CrC (Fm-3m) (+1.6% biaxial strain in the (110) plane) was studied in WC, where its density of states within about 0.2 eV of the Fermi level equals 0.976 states/eV per atom, its mean Fermi velocity equals 2.446 10⁵ m/s, its spin polarisation near the Fermi level equals 53.45 % and its largest spin moment on one atom equals 1.472 μB.